First-principles data

[r2SCAN+U] Sr2La2CoFeO8 [Pm]: energy above hull = 20 meV/atom, density = 6.18 g/cm³
[r2SCAN+U] ZnFe2(PO4)2 [C2/c]: energy above hull = 37 meV/atom, density = 4.17 g/cm³
[r²SCAN] monoclinic GdNbO4: energy above hull = 0.0 meV/atom, cohesive energy = 7.05 eV/atom, density = 6.85 g/cm³
[r2SCAN+rVV10] C6H4F2O [P212121]: energy above hull = 293 meV/atom, cohesive energy = 5.13 eV/atom, density = 1.72 g/cm³
[r²SCAN] Ca2Ge7O16 [P-4b2]: energy above hull = 2 meV/atom, cohesive energy = 5.19 eV/atom, density = 4.66 g/cm³
[r2SCAN+rVV10] KYMgS3 [P2_1/m]: energy above hull = 110 meV/atom, cohesive energy = 4.64 eV/atom, density = 2.59 g/cm³
[r2SCAN+rVV10] C28H28CoN2O12 [P-1]: energy above hull = 163 meV/atom, cohesive energy = 5.06 eV/atom, density = 1.77 g/cm³
[r²SCAN] ussingite (Na2AlSi3O8(OH)): energy above hull = 0.0 meV/atom, cohesive energy = 5.73 eV/atom, density = 2.53 g/cm³ [experiment: density = 2.53 g/cm³ (ussingite, calculated from X-ray cell)]
[r2SCAN+U+rVV10] Fr2WI6 [Fm-3m]: energy above hull = 5 meV/atom, density = 6.00 g/cm³
[r2SCAN+U+rVV10] InTi2Br8 [C2/m]: energy above hull = 176 meV/atom, density = 3.70 g/cm³
[r2SCAN+rVV10] C14H8Cl2O2 [P2/c]: energy above hull = 269 meV/atom, cohesive energy = 5.32 eV/atom, density = 1.65 g/cm³
[r2SCAN+U] Mn2(CO3)3 [P-1]: energy above hull = 62 meV/atom, density = 2.47 g/cm³
[r²SCAN] TaP2O7 [P21]: energy above hull = 72 meV/atom, cohesive energy = 5.95 eV/atom, density = 4.21 g/cm³, formation energy with spin-orbit coupling = -2.489 eV/atom
[r2SCAN+U] Na2CoCl6 [P2_1/c]: energy above hull = 101 meV/atom, density = 2.63 g/cm³
[r²SCAN] Yb2GeS4 [P2_1/m]: energy above hull = 112 meV/atom, cohesive energy = 4.31 eV/atom, density = 5.81 g/cm³, formation energy with spin-orbit coupling = -1.466 eV/atom
[r2SCAN+rVV10] YSe2Cl2 [C2/m]: energy above hull = 78 meV/atom, cohesive energy = 4.21 eV/atom, density = 3.54 g/cm³
[r2SCAN+rVV10] Rb2NaTl3I6 [C2/m]: energy above hull = 27 meV/atom, cohesive energy = 2.70 eV/atom, density = 5.09 g/cm³, formation energy with spin-orbit coupling = -1.101 eV/atom
[r2SCAN+rVV10] Tl2PbCl2F2 [I4/mmm]: energy above hull = 85 meV/atom, cohesive energy = 3.46 eV/atom, density = 6.68 g/cm³, formation energy with spin-orbit coupling = -1.616 eV/atom
[r2SCAN+rVV10] C4H2N4S4 [C2/c]: energy above hull = 359 meV/atom, cohesive energy = 4.52 eV/atom, density = 1.97 g/cm³
[r²SCAN] CuRuF7 [Imma]: energy above hull = 0.0 meV/atom, cohesive energy = 3.73 eV/atom, density = 3.72 g/cm³
[r2SCAN+rVV10] BaSrCa2Cl8 [P2/m]: energy above hull = 77 meV/atom, cohesive energy = 4.41 eV/atom, density = 2.66 g/cm³
[r²SCAN] Sr2MnN3 [Cmce]: energy above hull = 8 meV/atom, cohesive energy = 4.45 eV/atom, density = 4.87 g/cm³
[r2SCAN+U] Ti6O11 [P-1]: energy above hull = 15 meV/atom, density = 3.92 g/cm³
[r2SCAN+rVV10] K2TlLaCl6 [P2_1/c]: energy above hull = 68 meV/atom, cohesive energy = 3.90 eV/atom, density = 3.29 g/cm³, formation energy with spin-orbit coupling = -2.252 eV/atom